Q: What does r²SCAN give for tetragonal Sr2ScPt4Ge3 (P-4m2) (remark: metallic, and in good metals electrons carry most of the heat)?
A: The bulk-to-shear modulus ratio is 3.35, the longitudinal wave speed cL is 3.87 km/s, the vt is 1.79 km/s, the mean acoustic wave velocity is 2.01 km/s, the TD is 220 K and the theoretical minimum κL is 0.56 W m-1 K-1.

Task: estimate the r2SCAN+rVV10 result for C10H22O2Sn (P-1).
Answer: bulk-to-shear modulus ratio 1.84, longitudinal wave speed cL 3.19 km/s, vt 1.79 km/s, mean acoustic wave velocity 2.00 km/s, TD 292 K and theoretical minimum κL 0.91 W m-1 K-1

Q: What does r²SCAN give for trigonal Ti3CrGa2C2 (P3m1) (remark: metallic, and in good metals electrons carry most of the heat)?
A: The bulk-to-shear modulus ratio is 1.24, the longitudinal wave speed cL is 7.27 km/s, the vt is 4.53 km/s, the mean acoustic wave velocity is 4.99 km/s, the TD is 631 K and the theoretical minimum κL is 1.6 W m-1 K-1.

Q: What does r²SCAN give for Rb3NaMo2O8 (P-3m1)?
A: The bulk-to-shear modulus ratio is 1.77, the longitudinal wave speed cL is 3.64 km/s, the vt is 2.07 km/s, the mean acoustic wave velocity is 2.30 km/s, the TD is 259 K and the theoretical minimum κL is 0.62 W m-1 K-1.

Q: What does r²SCAN give for Y12Cu6Ga (Im-3) (remark: metallic, and in good metals electrons carry most of the heat)?
A: The bulk-to-shear modulus ratio is 2.02, the longitudinal wave speed cL is 4.28 km/s, the vt is 2.34 km/s, the mean acoustic wave velocity is 2.61 km/s, the TD is 265 K and the theoretical minimum κL is 0.58 W m-1 K-1.

Task: estimate the r²SCAN result for tetragonal ScHf4N4 (I4/m) (remark: metallic, and in good metals electrons carry most of the heat).
Answer: bulk-to-shear modulus ratio 1.59, longitudinal wave speed cL 5.91 km/s, vt 3.46 km/s, mean acoustic wave velocity 3.83 km/s, TD 487 K and theoretical minimum κL 1.3 W m-1 K-1

Q: What does r2SCAN+U give for monoclinic ZrV2O6 (Cm)?
A: The bulk-to-shear modulus ratio is 2.19, the longitudinal wave speed cL is 7.50 km/s, the vt is 4.00 km/s, the mean acoustic wave velocity is 4.46 km/s, the TD is 592 K and the theoretical minimum κL is 1.7 W m-1 K-1.

Task: estimate the r²SCAN result for monoclinic Sc4In5Al2 (P2/m) (remark: metallic, and in good metals electrons carry most of the heat).
Answer: bulk-to-shear modulus ratio 1.57, longitudinal wave speed cL 4.92 km/s, vt 2.89 km/s, mean acoustic wave velocity 3.20 km/s, TD 342 K and theoretical minimum κL 0.77 W m-1 K-1

Q: What does r²SCAN give for orthorhombic Sc8RuSn2 (Immm) (remark: metallic, and in good metals electrons carry most of the heat)?
A: The bulk-to-shear modulus ratio is 1.80, the longitudinal wave speed cL is 5.22 km/s, the vt is 2.95 km/s, the mean acoustic wave velocity is 3.28 km/s, the TD is 347 K and the theoretical minimum κL is 0.78 W m-1 K-1.

Task: estimate the r²SCAN result for NbV4Mn5 (P4/mmm) (remark: metallic, and in good metals electrons carry most of the heat).
Answer: bulk-to-shear modulus ratio 1.32, longitudinal wave speed cL 5.51 km/s, vt 3.39 km/s, mean acoustic wave velocity 3.74 km/s, TD 465 K and theoretical minimum κL 1.2 W m-1 K-1

Q: What does r²SCAN give for Ta4MoAs4 (I4/m) (remark: metallic, and in good metals electrons carry most of the heat)?
A: The bulk-to-shear modulus ratio is 1.71, the longitudinal wave speed cL is 4.67 km/s, the vt is 2.68 km/s, the mean acoustic wave velocity is 2.98 km/s, the TD is 337 K and the theoretical minimum κL is 0.81 W m-1 K-1.

Q: What does r2SCAN+U give for trigonal UV2O6 (P-31m)?
A: The bulk-to-shear modulus ratio is 2.75, the longitudinal wave speed cL is 6.70 km/s, the vt is 3.31 km/s, the mean acoustic wave velocity is 3.72 km/s, the TD is 492 K and the theoretical minimum κL is 1.5 W m-1 K-1.

Q: What does r2SCAN+rVV10 give for rhombohedral La2SnTe (R-3m) (remark: metallic, and in good metals electrons carry most of the heat)?
A: The bulk-to-shear modulus ratio is 1.84, the longitudinal wave speed cL is 3.77 km/s, the vt is 2.11 km/s, the mean acoustic wave velocity is 2.35 km/s, the TD is 214 K and the theoretical minimum κL is 0.42 W m-1 K-1.

Task: estimate the r²SCAN result for NiAs-type VP (P63/mmc) (remark: metallic, and in good metals electrons carry most of the heat).
Answer: bulk-to-shear modulus ratio 1.11, longitudinal wave speed cL 7.45 km/s, vt 4.77 km/s, mean acoustic wave velocity 5.24 km/s, TD 647 K and theoretical minimum κL 1.6 W m-1 K-1

When EuRu4Sb12 (Im-3) is measured, the Debye temperature is 262 K (filled skutterudite, single crystal, calorimetric, fitted together with an Einstein mode).
Q: What does r²SCAN give for cubic EuRu4Sb12 (Im-3) (remark: metallic, and in good metals electrons carry most of the heat)?
A: The bulk-to-shear modulus ratio is 1.99, the longitudinal wave speed cL is 4.54 km/s, the vt is 2.49 km/s, the mean acoustic wave velocity is 2.77 km/s, the TD is 286 K and the theoretical minimum κL is 0.64 W m-1 K-1.

Task: estimate the r²SCAN result for Cu3MgScSe4 (P-43m).
Answer: bulk-to-shear modulus ratio 2.68, longitudinal wave speed cL 4.41 km/s, vt 2.20 km/s, mean acoustic wave velocity 2.47 km/s, TD 263 K and theoretical minimum κL 0.63 W m-1 K-1

Task: estimate the r²SCAN result for orthorhombic TaFeRuPt (Pmmm) (remark: metallic, and in good metals electrons carry most of the heat).
Answer: bulk-to-shear modulus ratio 2.12, longitudinal wave speed cL 5.17 km/s, vt 2.78 km/s, mean acoustic wave velocity 3.11 km/s, TD 379 K and theoretical minimum κL 1.0 W m-1 K-1

Task: estimate the r2SCAN+rVV10 result for orthorhombic Hf(SO4)2·4H2O (Fddd).
Answer: bulk-to-shear modulus ratio 2.95, longitudinal wave speed cL 5.49 km/s, vt 2.65 km/s, mean acoustic wave velocity 2.98 km/s, TD 430 K and theoretical minimum κL 1.4 W m-1 K-1

Task: estimate the r²SCAN result for monoclinic Sc6BiSb2As3 (C2/m) (remark: metallic, and in good metals electrons carry most of the heat).
Answer: bulk-to-shear modulus ratio 1.68, longitudinal wave speed cL 5.01 km/s, vt 2.89 km/s, mean acoustic wave velocity 3.21 km/s, TD 335 K and theoretical minimum κL 0.74 W m-1 K-1

Q: What does r2SCAN+rVV10 give for tetragonal Tl2CdGeTe4 (I-42m)?
A: The bulk-to-shear modulus ratio is 2.03, the longitudinal wave speed cL is 2.50 km/s, the vt is 1.36 km/s, the mean acoustic wave velocity is 1.52 km/s, the TD is 143 K and the theoretical minimum κL is 0.29 W m-1 K-1.

Q: What does r²SCAN give for tetragonal Sc3Mg2Hf (P4/mmm) (remark: metallic, and in good metals electrons carry most of the heat)?
A: The bulk-to-shear modulus ratio is 1.64, the longitudinal wave speed cL is 4.96 km/s, the vt is 2.88 km/s, the mean acoustic wave velocity is 3.19 km/s, the TD is 332 K and the theoretical minimum κL is 0.73 W m-1 K-1.

Task: estimate the r²SCAN result for tetragonal MgHf2Pt2 (P4/mbm) (remark: metallic, and in good metals electrons carry most of the heat).
Answer: bulk-to-shear modulus ratio 3.06, longitudinal wave speed cL 4.03 km/s, vt 1.92 km/s, mean acoustic wave velocity 2.16 km/s, TD 241 K and theoretical minimum κL 0.61 W m-1 K-1

Q: What does r²SCAN give for monoclinic La2Zn2Al (C2/m) (remark: metallic, and in good metals electrons carry most of the heat)?
A: The bulk-to-shear modulus ratio is 2.21, the longitudinal wave speed cL is 3.70 km/s, the vt is 1.97 km/s, the mean acoustic wave velocity is 2.20 km/s, the TD is 224 K and the theoretical minimum κL is 0.50 W m-1 K-1.

Task: estimate the r2SCAN+rVV10 result for cinnabar-type HgO.
Answer: bulk-to-shear modulus ratio 2.81, longitudinal wave speed cL 2.47 km/s, vt 1.21 km/s, mean acoustic wave velocity 1.36 km/s, TD 161 K and theoretical minimum κL 0.43 W m-1 K-1